We ran DFT-PBEsol on monoclinic wolframite-type CuWO4 (remark: not the ground state) and found that its lowest optical phonon frequency at Γ (imaginary shown as negative) is 101.0 cm-1.
When MgPtIn (#216) is calculated with DFT (LDA), the lowest optical phonon frequency at Γ (imaginary shown as negative) is 147.2 cm-1.
When orthorhombic BaSi2 (Pnma) is calculated with DFT-PBEsol, the lowest optical phonon frequency at Γ (imaginary shown as negative) is 54.28 cm-1.
We ran DFT-r2SCAN on BaMgZnGa2 (#119) ([110] axis strained uniaxially by -1%) and found that its lowest optical phonon frequency at Γ (imaginary shown as negative) is 88.13 cm-1.
When MoPt (P-6m2) (on the lattice of MoRu) is calculated with DFT-r2SCAN, the lowest optical phonon frequency at Γ (imaginary shown as negative) is 160.4 cm-1, the basal-plane resistivity due to electron-phonon scattering at room temperature is 8.414 uOhm cm, the phonon-limited electrical resistivity ρ_c at room temperature is 11.19 uOhm cm, the electron-phonon coupling constant λ is 0.584 and the mean free path of electrons at room temperature is 8.444 nm.
We ran PET-MAD-S 1.6+D3(BJ) (machine-learned potential) on Mg2PbSiSb4 (#82) (+0.8% (001) biaxial strain) and found that its lowest optical phonon frequency at Γ (imaginary shown as negative) is 42.39 cm-1.
We ran MACE-MPA-0 (machine-learned potential) on Cu2CdSnS2Te2 (Fmm2) (at 2 GPa) and found that its lowest optical phonon frequency at Γ (imaginary shown as negative) is 48.36 cm-1.
We ran DFT-PBEsol on AuCuAg (#156) and found that its lowest optical phonon frequency at Γ (imaginary shown as negative) is 55.01 cm-1.
When La2NiP2 (I4/mmm) (-1.5% biaxial strain in the (100) plane) is calculated with DFT-HSE06, the lowest optical phonon frequency at Γ (imaginary shown as negative) is 62.78 cm-1.
When LiNbO3-type ZnTiO3 ([1-100] axis strained uniaxially by +0.8%) is calculated with DFT-r2SCAN, the lowest optical phonon frequency at Γ (imaginary shown as negative) is 125.9 cm-1, the mean electronic dielectric constant ε_∞ is 5.521 and the isotropically averaged refractive index n(λ → ∞) is 2.350.
We ran rev-vdW-DF2 on merenskyite (PdTe2) and found that its lowest optical phonon frequency at Γ (imaginary shown as negative) is 79.12 cm-1.
We ran DFT-PBEsol on Sc3AlGeO8 (Cm) and found that its lowest optical phonon frequency at Γ (imaginary shown as negative) is 101.8 cm-1, its mean electronic dielectric constant ε_∞ is 4.227 and its isotropically averaged refractive index n(λ → ∞) is 2.056.
We ran PET-OMAD-S (machine-learned potential) on Ga3BP4 (P-4m2) and found that its lowest optical phonon frequency at Γ (imaginary shown as negative) is 87.67 cm-1, its mean κ_lat (T = 300 K) is 38.04 W/(m K), its basal-plane (⊥ c) lattice thermal conductivity at room temperature is 41.70 W/(m K), its lattice thermal conductivity parallel to c (300 K) is 30.70 W/(m K) and its κ_l,avg (300 K, no isotope scattering) is 40.18 W/(m K).
We ran DFT-r2SCAN on MgHg3SSe2Te (#8) (-2.4% (100) biaxial strain) and found that its lowest optical phonon frequency at Γ (imaginary shown as negative) is 17.74 cm-1.
We ran DFT (LDA) on V3Te (Pm-3n) and found that its lowest optical phonon frequency at Γ (imaginary shown as negative) is 125.2 cm-1.
When V3CoNi2Si3 (#156) is calculated with MACE-MPA-0 (machine-learned potential), the lowest optical phonon frequency at Γ (imaginary shown as negative) is 66.16 cm-1.
When CaGaH5 (#4) (biaxially strained by +3% in the (001) plane, cell otherwise fixed) is calculated with DFT-r2SCAN, the lowest optical phonon frequency at Γ (imaginary shown as negative) is 29.48 cm-1.
When NaCa4B3N6 (#229) is calculated with DFT-PBEsol, the lowest optical phonon frequency at Γ (imaginary shown as negative) is 113.7 cm-1, the mean electronic dielectric constant ε_∞ is 4.374, the isotropically averaged refractive index n(λ → ∞) is 2.091 and the linear birefringence (e-ray index minus o-ray index) is 0.000.
When Ge2Y2S5 (#164) (in the unit cell of Ge2Bi2S5) is calculated with rVV10, the lowest optical phonon frequency at Γ (imaginary shown as negative) is -85.88 cm-1.
When ScNiF6 (#148) (at 3 GPa) is calculated with PET-OMat-S (machine-learned potential), the lowest optical phonon frequency at Γ (imaginary shown as negative) is 143.8 cm-1.
When ScHfIr2 (Cmmm) is calculated with MACE-MPA-0 (machine-learned potential) (remark: doubtful: it relaxed to a cell whose proportions differ from the given one's by over 8%), the lowest optical phonon frequency at Γ (imaginary shown as negative) is 58.01 cm-1.
We ran DFT-PBEsol on MoPd3Zn2 (#123) and found that its lowest optical phonon frequency at Γ (imaginary shown as negative) is 82.09 cm-1.
When rock-salt ScSe (Fm-3m) (+2% biaxial strain in the (001) plane) is calculated with DFT-HSE06, the lowest optical phonon frequency at Γ (imaginary shown as negative) is 215.8 cm-1.
We ran DFT-r2SCAN on LaAuPb (#186) and found that its lowest optical phonon frequency at Γ (imaginary shown as negative) is 53.05 cm-1.
We ran DFT-PBEsol on CrPt3 (#194) and found that its lowest optical phonon frequency at Γ (imaginary shown as negative) is 57.05 cm-1.
We ran PET-OMat-S (machine-learned potential) on BiCuO4 (#65) and found that its lowest optical phonon frequency at Γ (imaginary shown as negative) is 50.22 cm-1.
When MgHg2ZnSe4 (R3m) (on the lattice of MgHg2ZnS4) is calculated with DFT-PBEsol, the lowest optical phonon frequency at Γ (imaginary shown as negative) is -28.23 cm-1.
When ScNbV2P2 (I4mm) is calculated with DFT-PBEsol, the lowest optical phonon frequency at Γ (imaginary shown as negative) is 151.9 cm-1.
When Cu2AlBSe4 (#82) ([001] axis strained uniaxially by +3%) is calculated with DFT-HSE06, the lowest optical phonon frequency at Γ (imaginary shown as negative) is 69.39 cm-1.
When ordered Mg0.25Cd0.75Te (#156) is calculated with DFT-r2SCAN, the lowest optical phonon frequency at Γ (imaginary shown as negative) is 24.39 cm-1, the mean electronic dielectric constant ε_∞ is 6.624 and the isotropically averaged refractive index n(λ → ∞) is 2.574.
We ran DFT-r2SCAN on Sn6SiO8 (F-43m) and found that its lowest optical phonon frequency at Γ (imaginary shown as negative) is -88.98 cm-1.
When ordered Mg0.2Cd0.8O (#87) (+2% (100) biaxial strain) is calculated with DFT-HSE06, the lowest optical phonon frequency at Γ (imaginary shown as negative) is -102.4 cm-1.